At the DFT (r2SCAN) level, In₄Au₂CaSr (space group #38) shows a hull distance of 7 meV per atom, a cohesive energy of 3.17 eV atom⁻¹, a density of states at the Fermi level of 0.29 per eV per atom, a bare Sommerfeld coefficient of 5.52 mJ/(mol K²), a theoretical density of 8.29 g/cm^3 and a formation energy per atom including spin-orbit coupling of -0.647 eV atom⁻¹.

At the DFT (r2SCAN) level, MgLa₅S₈ (space group #82) shows a hull distance of 69 meV per atom, a cohesive energy of 5.53 eV atom⁻¹, a density of states at the Fermi level of 0.39 per eV per atom, a bare Sommerfeld coefficient of 12.9 mJ/(mol K²) and a theoretical density of 4.90 g/cm^3.

At the DFT (r2SCAN) level, AlHf₄C₂O (space group #187) shows a hull distance of 80 meV per atom, a cohesive energy of 7.22 eV atom⁻¹, a density of states at the Fermi level of 0.28 per eV per atom, a bare Sommerfeld coefficient of 5.28 mJ/(mol K²), a theoretical density of 11.3 g/cm^3 and a formation energy per atom including spin-orbit coupling of -1.329 eV atom⁻¹.

According to DFT (r2SCAN), RuCoYB₂ (space group #119) has a hull distance of 36 meV per atom, a cohesive energy of 6.04 eV atom⁻¹, a density of states at the Fermi level of 0.20 per eV per atom, a bare Sommerfeld coefficient of 2.35 mJ/(mol K²) and a theoretical density of 6.84 g/cm^3.